Simulation summary

Q: What does the RPA on two polymorphs (on r2SCAN's orbitals) give for theta-copper dialuminide?
A: The energy above the other structure by the RPA is 31 meV per atom.